DFT results

tetragonal ZrTiAs (space group I4/mmm) by GGA-PBEsol -> unit cell volume 206.3 Å³, number of atoms in the cell 12
HfNi6Ge6 (space group P6/mmm) by HSE06 -> volume of the conventional unit cell 171.6 Å³, number of atoms in the cell 13
monoclinic Pb3Cu3(PO4)4 (space group C2/c) by r2SCAN+rVV10 -> cell volume 1382 Å³, number of atoms in the cell 104
orthorhombic BaLaMnO4 (space group Pnma) by r2SCAN+U -> unit cell volume (Z = 4) 411.6 Å³
ZnCd4Se5 (space group I-4) by r2SCAN+SOC -> unit cell volume 549.4 Å³, number of formula units Z 2
Sr2Pt2Al (space group Immm) by r²SCAN -> cell volume 239.0 Å³, number of atoms in the cell 10
tetragonal Ag6GaSn (space group P4/mmm) by r²SCAN -> volume of the unit cell (Z = 1) 143.2 Å³
sulvanite Cu3TaS4 by PET-OMat-S (machine-learned potential) -> volume of the conventional unit cell 169.1 Å³, number of atoms in the cell 8
monoclinic V2O5 (space group P2_1/c) by GGA-PBEsol -> unit cell volume (14 atoms) 194.8 Å³, volume per atom 13.91 Å³
hexagonal KLiSe2 (space group P6_3/mmc) by GGA-PBEsol -> unit cell volume 204.4 Å³, number of formula units Z 2
ScIr3B4 (space group P63/m) by r²SCAN -> volume of the unit cell (Z = 2) 172.0 Å³
orthorhombic In3P2As (space group Imm2) by LDA -> unit cell volume (12 atoms) 308.0 Å³
VAu3 (space group Pm-3m) by TPSS -> volume of the conventional unit cell (Z = 1) 68.18 Å³
orthorhombic WCrP2 (space group Pmc2_1) by r²SCAN -> volume of the unit cell (8 atoms) 109.8 Å³
cubic Sr6HfO8 (space group Fm-3m) by r²SCAN -> volume of the conventional unit cell (Z = 4) 1040 Å³, volume per atom 17.34 Å³
orthorhombic TiCuAl2 (space group Imm2) by GGA-PBE -> volume of the unit cell 120.6 Å³, number of atoms in the cell 8
trigonal CaCd2As2 (space group P-3m1) by CHGNet 0.3.0 (machine-learned potential) -> unit cell volume (Z = 1) 124.6 Å³
orthorhombic In2S2Te (space group Immm) by GGA-PBEsol -> unit cell volume 268.0 Å³, number of formula units Z 2
PtGaGe (space group F-43m) by HSE06 -> unit cell volume (12 atoms) 212.4 Å³, volume per atom 17.70 Å³
cubic Laves phase CaIr2 by r²SCAN -> cell volume 427.0 Å³, number of atoms in the cell 24
ZrTe2 (space group P-3m1) by PBE+D3(BJ) -> conventional cell volume (3 atoms) 85.14 Å³, volume per atom 28.38 Å³
orthorhombic Ac2Ru (space group Pnma) by r²SCAN -> cell volume V 435.5 Å³, number of atoms in the cell 12
orthorhombic TiAuAl (space group Cmcm) by r²SCAN -> unit cell volume (12 atoms) 194.6 Å³
BPS4 (space group P-4n2) by r2SCANh -> unit cell volume 483.1 Å³, number of atoms in the cell 24, volume per atom 20.13 Å³